Computed values

Pd$_{2}$PtBi$_{4}$ (No. 12) / r²SCAN+rVV10 / spectral width of the indefinite-permittivity range 0.00 eV / mean imaginary dielectric constant ε₂ due to interband transitions at wavelengths of 800 to 2500 nm 56